DFT results

With r2SCAN, we obtain for ThScAl (P4mm) a net magnetic moment of 0.00 μB per formula unit. With HSE06, we obtain for RbCu3Se2 (P-3m1) a net magnetic moment of 0.00 μB per formula unit. With r2SCAN, we obtain for KBaBi4 (F-43m) a net magnetic moment of 0.00 μB per formula unit. With r²SCAN+rVV10, we obtain for LaScS3 (Pnma) a net magnetic moment of 0.00 μB per formula unit. With PBEsol, we obtain for VPt2Al (Fm-3m) (remark: another spin order may be lower) a net magnetic moment of 1.77 μB per formula unit. With LDA+U, we obtain for FeNiMn2O6 (R3) (remark: not the ground state) a net magnetic moment of 12.02 μB per formula unit. With RPBE, we obtain for γ′-Fe3PdN a net magnetic moment of 8.57 μB per formula unit. Calculations on Y3Ag4Al4 (Immm) with r2SCAN yield a net magnetic moment of 0.00 μB per formula unit. Calculations on PbCu3O4 (Pc) with HSE06 (remark: another spin order may be lower) yield a net magnetic moment of 1.93 μB per formula unit. Calculations on NbMo3Re3 (P-6m2) with r²SCAN+rVV10 yield a net magnetic moment of 0.00 μB per formula unit. Calculations on SrMnRuAs2 (P4/nmm) with r2SCAN yield a net magnetic moment of 0.00 μB per formula unit. With r2SCAN, we obtain for Ti2RhCu3 (Fddd) a net magnetic moment of 0.85 μB per formula unit. Calculations on Y2CoAl (Pnma) with r2SCAN yield a net magnetic moment of 0.00 μB per formula unit. With PBE, we obtain for Ca2Be2TiN4 (P2_1/m) a net magnetic moment of 0.00 μB per formula unit. Calculations on Ti2Co3Pt3 (Pmmm) with r2SCAN yield a net magnetic moment of 2.7 μB per formula unit. With r²SCAN+D4, we obtain for monoclinic W18O49 a net magnetic moment of 0.00 μB per formula unit. With r²SCANh, we obtain for W24N47F (C2) a net magnetic moment of 0.00 μB per formula unit. Calculations on BaV2F6 (P-31m) with HISS (remark: not the ground state) yield a net magnetic moment of 6.00 μB per formula unit. With r2SCAN, we obtain for Y4HfC9 (I4/mmm) a net magnetic moment of 0.00 μB per formula unit. With PBE, we obtain for Li3Cu3P2 (R3m) a net magnetic moment of 0.00 μB per formula unit. With r²SCAN+rVV10, we obtain for YBiSe (P4/nmm) a net magnetic moment of 0.00 μB per formula unit. Calculations on Pt3SnO8 (R-3m) with HSE06 yield a net magnetic moment of 0.00 μB per formula unit. Calculations on Ac3Sn (Pm-3m) with PBE yield a net magnetic moment of 0.00 μB per formula unit. With r2SCAN, we obtain for BaPbHf2O6 (R3) a net magnetic moment of 0.00 μB per formula unit.